r2SCAN's bands fitted to HSE06's (with spin-orbit coupling) gives Na2ZnS2 [Ibam] (temperature: 300, bands: hse06, carriers: holes, doping: 19) an E$_g$ of the adopted band structure in HSE06 with spin-orbit interaction of 3.47 eV.
r2SCAN gives rock-salt yttrium monoarsenide [Fm$\bar{3}$m] a crystal density of 5.51 g/cm3, a signed distance to the hull of all other phases (positive above) of -293 meV per atom, a cohesive energy E$_c$ of 5.32 eV per atom and a density of states at the Fermi level of 0.08 per eV per atom. Experiment gives YAs (Fm-3m) a density of 5.59 g/cm³ (cubic) and a cohesive energy of 1043 kJ/mol (heats of formation).
r2SCAN gives the lead mercury molybdenum oxide PbHgMoO$_5$ [P$\bar{1}$] a magnetic moment of 0.00 μB/atom.
PBEsol predicts that rock-salt NbC [Fm-3m] (at 6 GPa) has a density of states within about 0.2 eV of the Fermi energy of 0.354 states/eV per atom, an avg. Fermi velocity v$_F$ of 8.312 10⁵ m/s, a free-carrier plasma energy averaged over all directions of 7.687 eV and a ρ$_{0λ}$ averaged over transport directions of 6.981 10⁻¹⁶ Ω m².